Calculated properties

r2SCAN run on Y4InC2Bi (P-6m2) finished: second-order elastic constant C11 = 147 GPa, second-order elastic constant C12 = 52.7 GPa, second-order elastic constant C13 = 39.5 GPa, second-order elastic constant C33 = 156 GPa, second-order elastic constant C44 = 42.5 GPa
r2SCAN run on triclinic K2B4O5(OH)4·H2O (No. 2) finished: second-order elastic constant C24 = 2.2 GPa, second-order elastic constant C25 = -2.3 GPa, second-order elastic constant C26 = 3.3 GPa, second-order elastic constant C34 = 0.6 GPa, second-order elastic constant C35 = -1.0 GPa, second-order elastic constant C36 = -0.9 GPa
r2SCAN run on triclinic Ta8Nb2Al (No. 2) finished: second-order elastic constant C24 = 2.3 GPa, second-order elastic constant C25 = -11.4 GPa, second-order elastic constant C26 = -1.2 GPa, second-order elastic constant C34 = -6.4 GPa, second-order elastic constant C35 = 10.5 GPa, second-order elastic constant C36 = 1.2 GPa
r2SCAN run on AgPdIO6 (P-31c) finished: second-order elastic constant C11 = 227 GPa, second-order elastic constant C12 = 118 GPa, second-order elastic constant C13 = 53.6 GPa, second-order elastic constant C33 = 76.6 GPa, second-order elastic constant C44 = 16.8 GPa, second-order elastic constant C15 = 1.8 GPa
r2SCAN run on monoclinic Ca2CdO2Cl2 (No. 12) finished: second-order elastic constant C46 = -3.3 GPa
r2SCAN run on orthorhombic BaCu2ZrS4 (No. 23) finished: second-order elastic constant C44 = 3.5 GPa, second-order elastic constant C55 = 7.6 GPa, second-order elastic constant C66 = 22.9 GPa
r2SCAN+rVV10 run on triclinic C28H18N4O8Zn2 (No. 2) finished: second-order elastic constant C44 = 7.0 GPa, second-order elastic constant C55 = 20.1 GPa, second-order elastic constant C66 = 9.1 GPa, second-order elastic constant C14 = 4.9 GPa, second-order elastic constant C15 = 26.2 GPa, second-order elastic constant C16 = 8.0 GPa
r2SCAN+rVV10 run on C7H5LaO7S (P-1) finished: second-order elastic constant C24 = 4.1 GPa, second-order elastic constant C25 = 3.7 GPa, second-order elastic constant C26 = -1.7 GPa, second-order elastic constant C34 = 8.5 GPa, second-order elastic constant C35 = 15.5 GPa, second-order elastic constant C36 = 7.5 GPa
r2SCAN run on monoclinic La7CoPt4 (No. 8) finished: second-order elastic constant C46 = 2.4 GPa
r2SCAN+U run on monoclinic chromium vanadate (No. 12) finished: second-order elastic constant C44 = 52.9 GPa, second-order elastic constant C55 = 63.0 GPa, second-order elastic constant C66 = 64.0 GPa, second-order elastic constant C15 = 2.7 GPa, second-order elastic constant C25 = -3.2 GPa, second-order elastic constant C35 = 8.9 GPa
r2SCAN run on Y2Zn2Al (P4/mbm) finished: second-order elastic constant C11 = 114 GPa, second-order elastic constant C12 = 23.5 GPa, second-order elastic constant C13 = 60.0 GPa, second-order elastic constant C33 = 106 GPa, second-order elastic constant C44 = 53.2 GPa, second-order elastic constant C66 = 37.5 GPa
r2SCAN+rVV10 run on monoclinic Ag2ZrTe3 (No. 12) finished: second-order elastic constant C11 = 83.4 GPa, second-order elastic constant C12 = 29.5 GPa, second-order elastic constant C13 = 19.8 GPa, second-order elastic constant C22 = 73.0 GPa, second-order elastic constant C23 = 30.1 GPa, second-order elastic constant C33 = 64.9 GPa
r2SCAN run on tetragonal Y2PdPt3Al4 (No. 115) finished: second-order elastic constant C11 = 135 GPa, second-order elastic constant C12 = 123 GPa, second-order elastic constant C13 = 126 GPa, second-order elastic constant C33 = 169 GPa, second-order elastic constant C44 = 46.8 GPa, second-order elastic constant C66 = 17.7 GPa
r2SCAN run on RbSrIrH6 (F-43m) finished: second-order elastic constant C11 = 61.8 GPa, second-order elastic constant C12 = 22.4 GPa, second-order elastic constant C44 = 14.6 GPa
r2SCAN run on trigonal CaSiTeO6 (No. 163) finished: second-order elastic constant C11 = 324 GPa, second-order elastic constant C12 = 127 GPa, second-order elastic constant C13 = 59.3 GPa, second-order elastic constant C33 = 147 GPa, second-order elastic constant C44 = 53.5 GPa, second-order elastic constant C15 = 19.7 GPa
r2SCAN run on orthorhombic ZnInCrS4 (No. 74) finished: second-order elastic constant C44 = 49.6 GPa, second-order elastic constant C55 = 49.7 GPa, second-order elastic constant C66 = 27.5 GPa
r2SCAN run on monoclinic Ca4Ni3C5 (No. 12) finished: second-order elastic constant C11 = 144 GPa, second-order elastic constant C12 = 35.3 GPa, second-order elastic constant C13 = 96.9 GPa, second-order elastic constant C22 = 181 GPa, second-order elastic constant C23 = 43.9 GPa, second-order elastic constant C33 = 119 GPa
r2SCAN run on triclinic Er2Cu(SO4)2(TeO3)2 (No. 2) finished: second-order elastic constant C11 = 137 GPa, second-order elastic constant C12 = 26.8 GPa, second-order elastic constant C13 = 42.7 GPa, second-order elastic constant C22 = 114 GPa, second-order elastic constant C23 = 42.5 GPa, second-order elastic constant C33 = 92.6 GPa
r2SCAN run on MoO3 (Pc) finished: second-order elastic constant C44 = 45.7 GPa, second-order elastic constant C55 = 52.3 GPa, second-order elastic constant C66 = 12.1 GPa, second-order elastic constant C15 = 0.5 GPa, second-order elastic constant C25 = -1.0 GPa, second-order elastic constant C35 = -8.7 GPa
r2SCAN run on orthorhombic VMn6Al5 (No. 71) finished: second-order elastic constant C11 = 213 GPa, second-order elastic constant C12 = 75.6 GPa, second-order elastic constant C13 = -7.6 GPa, second-order elastic constant C22 = 106 GPa, second-order elastic constant C23 = 78.7 GPa, second-order elastic constant C33 = 215 GPa
r2SCAN run on monoclinic K3NaTh2O6 (No. 15) finished: second-order elastic constant C44 = 24.2 GPa, second-order elastic constant C55 = 23.4 GPa, second-order elastic constant C66 = 35.0 GPa, second-order elastic constant C15 = -2.7 GPa, second-order elastic constant C25 = 4.6 GPa, second-order elastic constant C35 = 1.3 GPa
r2SCAN run on BaRuV2O8 (C2/m) finished: second-order elastic constant C44 = 37.4 GPa, second-order elastic constant C55 = 25.4 GPa, second-order elastic constant C66 = 28.3 GPa, second-order elastic constant C15 = -16.1 GPa, second-order elastic constant C25 = -11.8 GPa, second-order elastic constant C35 = -7.9 GPa
r2SCAN+rVV10 run on monoclinic BaSr2Al2Sb4 (No. 12) finished: second-order elastic constant C46 = -4.0 GPa
r2SCAN+rVV10 run on orthorhombic CH7ClCuN2O6 (No. 62) finished: second-order elastic constant C11 = 29.6 GPa, second-order elastic constant C12 = 12.8 GPa, second-order elastic constant C13 = 17.2 GPa, second-order elastic constant C22 = 40.5 GPa, second-order elastic constant C23 = 11.1 GPa, second-order elastic constant C33 = 48.3 GPa